DFT (r2SCAN) predicts that WMnRhIr in Pmmm, No. 47 has a rigidity modulus of 136 GPa, a Young's modulus of elasticity of 343 GPa, a Poisson coefficient of 0.26, a crystal density of 15.8 g/cc, a bulk modulus under hydrostatic loading of 234 GPa and a universal elastic anisotropy index of 0.68.
RPBE gives ZrSi2 in Cmcm an elastic stiffness coefficient c33 of 266 GPa, an elastic stiffness coefficient c44 of 100 GPa and an elastic stiffness coefficient c66 of 103 GPa.
DFT (r2SCAN) gives CaNi2Ga in R-3m, No. 166 an unscreened Drude plasma energy of 5.39 eV, a minimum Drude plasma frequency over polarization directions of 2.71 eV, a lowest plasmon frequency of 7.00 eV, a plasmonic quality factor −ε_1/ε_2 at 633 nm of 0.15, a solar-weighted absorptance of an optically thick sample of 41 % and a fraction of daylight transmitted by a 10-nm-thick film of 36 %.
hybrid DFT (HSE06) predicts that CsRbHOCl in P1, No. 1 (remark: doubtful: the cell may not be fully relaxed; without LO-TO splitting) has a highest optical phonon frequency at Γ of 3846 cm^-1.
r²SCAN+D3(BJ) predicts that Hg substituting for Cd in cinnabar-type CdTe in P3121 (1 in 12) has an energy of substitution of 0.70 eV.
HSE06+D3 gives a neutral vacancy on the S sublattice in Ag2Ga2Se3S in C2, No. 5 (S-rich) a formation energy of 2.66 eV.
hybrid DFT (HSE06) predicts that a (110) slab of Rb2In3 in I4/mmm, No. 139 (terminated by half a plane of Rb, with In beneath, from the bulk band edges) has a surface electron affinity of 2.18 eV.
DFT (r2SCAN) gives K3In2I5 in I4/mmm, No. 139 (remark: without LO-TO splitting) a highest optical phonon frequency at Γ of 119 cm^-1.
DFT (r2SCAN) gives Li3AgCl4 in I-42m a lowest optical-branch frequency at the BZ center (negative for an imaginary mode) of 54.15 cm^-1.
r²SCAN+rVV10 with HSE06 band edges predicts that a film of cubic NaF(100) on tetragonal CuInSe2(110) has a valence band discontinuity ΔE_v (positive if higher in NaF) of -4.43 eV and a conduction band discontinuity ΔE_c (positive if higher in NaF) of 3.67 eV.
r²SCAN and r²SCAN+rVV10 predicts that Ga2Te2Se in Cc, No. 9 has a high-frequency dielectric constant of 9.47, a vibrational part of the static dielectric constant of 3.53, a refractive index n of 3.08, a linear birefringence of 0.236, a below-gap reflectance of 0.260 and an electronic polarisability of 25.3 Å³ per formula unit.
r²SCAN + spin-orbit coupling predicts that mobile holes (h⁺) in Y3Cu3Sb4 in I-43d, No. 220 (remark: The undoped crystal's own electrons and holes change the coefficient by 10 μV/K or more up to 10¹⁹ per cm³ at 600 K and up to 10²⁰ at 900 K, and the second set's often at heavier doping and lower temperature too. Those values, of which some even have their sign reversed, hang on the gap, and on giving electrons and holes the same relaxation time. r2SCAN usually makes a gap too narrow. HSE06 gives these bands a gap of 0.51 eV) has a S (600 K, doping 1e+18 cm⁻³) of -83 uV/K, a S (600 K, doping 1e+19 cm⁻³) of 320 uV/K, a S (600 K, doping 1e+20 cm⁻³) of 254 uV/K and a S (600 K, doping 1e+21 cm⁻³) of 90 uV/K.
DFT (r2SCAN) gives CuAlSiSe4 in I-4, No. 82 a conduction-band effective mass of 0.95 m_e.
hybrid DFT (HSE06) predicts that LuRuSn in P4/nmm, No. 129 has a formation energy of -0.68 eV per atom.
DFT (r2SCAN) predicts that BiCuS2 in Pm has a formation energy of -0.31 eV per atom. As measured, BiCuS2 (Pnma) has a formation enthalpy of -138.2 kJ/mol (298 K, EMF).
r²SCAN+U+rVV10 predicts that Tl2MnBrCl3 in Immm, No. 71 has a V/N of 29.2 Å3/atom.
r²SCAN+rVV10 gives Ag in Pm-3n a crystal density of 10.25 g/cc, a decomposition energy ΔE_d (compound minus competing phases) of 102 meV/atom, an E_coh of 3.07 eV per atom and an electronic DOS g(E_F) of 0.26 per eV per atom. In the lab, Ag (Fm-3m) shows a cohesive energy of 2.95 eV per atom (0 K). In the lab, Ag (cubic, Fm-3m) shows a density of 10.49 g/cm³.
DFT (r2SCAN) gives W3Cr2 in P4/mmm a rigidity modulus of 140 GPa, a Young's modulus of elasticity of 362 GPa, a Poisson coefficient of 0.30, a crystal density of 15.4 g/cc, a bulk modulus under hydrostatic loading of 295 GPa and a universal elastic anisotropy index of 0.16.
DFT (r2SCAN) predicts that BaPt5Si3 in Cmcm, No. 63 has a mean net atomic charge of Ba from Bader analysis of 1.35 e, a mean net atomic charge of Pt from Bader analysis of -0.94 e and a mean net atomic charge of Si from Bader analysis of 1.12 e.
DFT (r2SCAN) gives ScHfTaO6 in P4_2nm, No. 102 (at 600 K) a lattice thermal conductivity κ_L of 4.8 W/m-K, an isotopically pure lattice thermal conductivity of 4.8 W/m-K, a phonon thermal conductivity for a grain size of 100 nm of 3.7 W/m-K, a phononic thermal diffusivity of 1.5 mm²/s, a volumetric heat capacity at constant volume of 3.17 MJ/(m³ K) and a heat-capacity-weighted mean anharmonic linewidth relative to frequency (%) of 4.6.
DFT (r2SCAN) gives CaRuAl4 in Pmma, No. 51 a position of the reflectivity dip of 730 nm and a reflectivity at the bottom of the spectral dip of 40 %.
DFT (r2SCAN) gives CaScCu2Ga2 in P-3m1, No. 164 a rigidity modulus of 47.4 GPa, a Young's modulus of elasticity of 116 GPa, a Poisson coefficient of 0.23, a crystal density of 5.26 g/cc, a bulk modulus under hydrostatic loading of 68.1 GPa and a universal elastic anisotropy index of 0.80.
DFT (PBEsol) gives CdZrN2 in I4_1/amd, No. 141 a lowest optical-branch frequency at the BZ center (negative for an imaginary mode) of -56.74 cm^-1.
DFT (r2SCAN) predicts that YMoSi in Pnma, No. 62 has a formation energy of -0.56 eV per atom.
DFT (r2SCAN) predicts that Zr4ReZn3 in P4/mmm, No. 123 has an average interband ε₂ between 800 and 2500 nm of 28.
r²SCAN+rVV10 predicts that AuMo6Te6 in C2, No. 5 has an average QTAIM atomic volume of Au of 23.9 Å³, an average QTAIM atomic volume of Mo of 15.2 Å³ and an average QTAIM atomic volume of Te of 35.3 Å³.
r²SCAN+rVV10 with HSE06 band edges gives cubic FeCo(110)/cubic BaZrO3(100) (remark: this method failed a lab check: a barrier's change between two metals on one substrate) a Φ_Bn of 1.44 eV and a Φ_Bp of 3.24 eV.
r²SCAN+rVV10 gives BiSb3SeTe5 in Cm, No. 8 (remark: without LO-TO splitting) a highest optical phonon frequency at Γ of 173 cm^-1.
r²SCAN+U predicts that Mn2SnF8 in C2/m has a F 2p electron count per atom (filled states) of 5.7 and an occupied F 2p band centre relative to the VBM of -4.17 eV.
r²SCAN+rVV10 gives La12Sn5S28 in P1, No. 1 a V/N of 24.7 Å3/atom.
DFT (r2SCAN) predicts that Pd2SnSb in Pbcm, No. 57 has an imaginary part of the dielectric constant due to interband transitions at 3 eV of 8.6 and an imaginary part of the dielectric constant due to interband transitions at 5 eV of 6.5.
PET-OMat-S+D3(BJ) (machine-learned potential) predicts that HgBrI in Cmc2_1, No. 36 (at 4 GPa) has a V/N of 28.9 Å3/atom.